hexagonal SrPtSi in P6̄m2 | r2SCAN | theoretical density 7.37 g cm⁻³ | energy relative to the most stable decomposition products 130 meV atom⁻¹ | cohesive energy per atom 5.01 eV per atom | electronic density of states at the Fermi level N(E_F) 0.70 per eV per atom
NbMo11 in Immm | r2SCAN | theoretical density 10.02 g cm⁻³ | mean nearest-neighbour distance 2.723 Å | lattice parameter along the a axis 4.476 Å | b 6.326 Å | c-axis length 13.44 Å | mean bond length between the Nb site and its 8 nearest neighbours 2.754 Å
tetragonal RbK₄CuO₂Te in P4/mmm | r2SCAN | theoretical density 2.905 g cm⁻³ | mean nearest-neighbour distance 2.517 Å | lattice parameter along the a axis 5.384 Å | c-axis length 9.170 Å | mean bond length between the Te site and its 12 nearest neighbours 3.702 Å
As₁₃Ge₁₁Sb₅Te₇₁ glass | r2SCAN+rVV10 (remark: a learned potential made the glass) | density (d) 5.525 g cm⁻³ | Young modulus 18.798 GPa | average coordination number 2.512 | avg. bond length 2.719 Å | energy of formation from the elements 0.080 eV per atom
spinel CuRh2S4 in Fd-3m | r2SCAN | theoretical density 5.60 g cm⁻³ | energy relative to the most stable decomposition products -46 meV atom⁻¹ | cohesive energy per atom 4.38 eV per atom | electronic density of states at the Fermi level N(E_F) 0.75 per eV per atom; vs measured: density 5.48 g/cm³ (cuprorhodisite)
monoclinic Pd₂TeSeS₂ in P2₁, 4 + 4 superlattice | PBEsol | theoretical density 6.349 g cm⁻³ | mean nearest-neighbour distance 2.331 Å | lattice parameter along the a axis 7.605 Å | b 5.834 Å | c-axis length 11.40 Å | β angle of the conventional unit cell 90.20 °
Sc2NiAl in P4/mmm | r2SCAN | theoretical density 4.16 g cm⁻³ | energy relative to the most stable decomposition products 44 meV atom⁻¹ | cohesive energy per atom 4.55 eV per atom | electronic density of states at the Fermi level N(E_F) 0.55 per eV per atom
orthorhombic Ho₂CuGe₆ in Amm2 | r2SCAN | theoretical density 8.00 g cm⁻³